First-principles data

r2SCAN predicts that hexagonal Y3Rh9Sn3Ge2 (P-62m) has a total DOS at the Fermi energy calculated with SOC of 0.19 per eV per atom.
r2SCAN predicts that tetragonal La2RuIr3P4 (P-4m2) has a total DOS at the Fermi energy calculated with SOC of 0.37 per eV per atom and a cohesive energy Ec including the spin-orbit interaction of 5.80 eV per atom.
r2SCAN predicts that monoclinic Ra2Ag5AmS6 (C2/m) has a total DOS at the Fermi energy calculated with SOC of 0.17 per eV per atom.
r2SCAN gives monoclinic Y2Ir2Si2C (C2/m) a total DOS at the Fermi energy calculated with SOC of 0.42 per eV per atom and a cohesive energy Ec including the spin-orbit interaction of 6.31 eV per atom.
r2SCAN predicts that hexagonal TbPdTl (P-62m) has a total DOS at the Fermi energy calculated with SOC of 0.72 per eV per atom.
r2SCAN gives tetragonal CrFe2Pt (I4/mmm) a total DOS at the Fermi energy calculated with SOC of 0.51 per eV per atom and a cohesive energy Ec including the spin-orbit interaction of 4.66 eV per atom.
r2SCAN gives orthorhombic VFe3Pt4 (Pmma) a total DOS at the Fermi energy calculated with SOC of 0.60 per eV per atom and a cohesive energy Ec including the spin-orbit interaction of 5.29 eV per atom.
r2SCAN gives monoclinic Y4Mg3Pt2 (P2/m) a total DOS at the Fermi energy calculated with SOC of 0.70 per eV per atom and a cohesive energy Ec including the spin-orbit interaction of 4.19 eV per atom.
r²SCAN+rVV10 gives KTa2Te4 (C2/m) a total DOS at the Fermi energy calculated with SOC of 0.45 per eV per atom.
r2SCAN predicts that tetragonal Pt2Cu3Au (P4/mmm) has a total DOS at the Fermi energy calculated with SOC of 0.44 per eV per atom.
r2SCAN predicts that monoclinic ZrTi2TaN4 (P2/m) has a total DOS at the Fermi energy calculated with SOC of 0.41 per eV per atom and a cohesive energy Ec including the spin-orbit interaction of 6.88 eV per atom.
r2SCAN predicts that tetragonal Zr2Pt2Ge (P4/mbm) has a total DOS at the Fermi energy calculated with SOC of 0.40 per eV per atom.